First-principles data

1. Hg2Mg3S4Se [I-4m2]: HSE conventional cell volume (20 atoms) 492.7 Å³, volume per atom 24.63 Å³
2. NaI3O8 [P-4]: GGA-PBE unit cell volume (24 atoms) 412.8 Å³
3. In3GaTe2Se2 [P3m1]: PET-OMAD-S+D3(BJ) (machine-learned potential) conventional cell volume (8 atoms) 230.6 Å³
4. SrY2ThO6 (strontium yttrium thorium oxide) [P3m1]: r²SCAN cell volume (10 atoms) 149.6 Å³
5. RbYAg8 intermetallic [C2/m]: GGA-PBE conventional cell volume 467.6 Å³, number of formula units Z 2
6. MgCd2Se3 (magnesium cadmium selenide) [P3m1]: PBEsol+D3 cell volume 162.1 Å³, number of formula units Z 1
7. Sr2PbSe3 (strontium lead selenide) [P-3m1]: r²SCAN unit cell volume 183.4 Å³, number of formula units Z 1
8. Sc3Pd2Zn7 intermetallic [R-3m]: r²SCAN unit cell volume (hexagonal axes) 585.7 Å³, number of atoms in the cell 36
9. HgS (mercury sulfide) [P63mc]: vdW-DF-C09 conventional cell volume 206.9 Å³, number of atoms in the cell 8, volume per atom 25.86 Å³
10. GeS2 [Fdd2]: HSEsol unit cell volume 1978 Å³, number of atoms in the cell 72
11. CdTiO3 [I4/mcm]: HSE volume of the unit cell (20 atoms) 220.7 Å³
12. Ag2MgZn3 intermetallic [Cmcm]: PET-OMAD-S (machine-learned potential) volume of the unit cell 378.3 Å³, number of formula units Z 4, volume per atom 15.76 Å³
13. Hf2GeSiO8 [Cmm2]: SevenNet-l3i5 (machine-learned potential) volume of the unit cell (24 atoms) 257.4 Å³
14. Nb9WO25 (niobium tungsten oxide) [P4/n]: r²SCAN+U conventional cell volume (70 atoms) 966.7 Å³
15. YBO3 [Pm-3m]: r²SCAN unit cell volume (Z = 1) 41.40 Å³, volume per atom 8.280 Å³
16. PtZn2 [P-3m1]: vdW-DF-C09 conventional cell volume 42.81 Å³, number of atoms in the cell 3
17. InAu2Sb3 (indium gold antimonide) [Imm2]: PET-MAD-S 1.6 (machine-learned potential) cell volume V 336.5 Å³, number of formula units Z 2
18. Na8Ag3Cd intermetallic [P422]: GGA-PBEsol volume of the conventional unit cell 322.0 Å³, number of atoms in the cell 12, volume per atom 26.83 Å³
19. DyFeO3 [Pnma]: PBE+U conventional cell volume (20 atoms) 230.6 Å³, volume per atom 11.53 Å³
20. Cu2PtNiAl4 intermetallic [P4/mmm]: HSE conventional cell volume (Z = 1) 104.6 Å³
21. CsGeB3O7 [Pna21]: r²SCAN0 cell volume V (Z = 4) 655.7 Å³
22. RuVO2F6 [Pc]: r²SCAN+U unit cell volume 255.0 Å³, number of atoms in the cell 20
23. ZnTe (zinc telluride) [F-43m]: GGA-PBE unit cell volume 236.0 Å³, number of atoms in the cell 8
24. Pb2B2O5 [P-1]: GGA-PBE cell volume 269.5 Å³, number of formula units Z 2, volume per atom 14.97 Å³